HSE06 hybrid DFT predicts that Ca2CoPt3 (space group C2/m) has a unit cell volume (12 atoms) of 220.1 Å³.

r2SCAN+rVV10 predicts that Sr2Au2Sb (space group Immm) has a unit cell volume of 270.4 Å³ and a number of atoms in the cell of 10.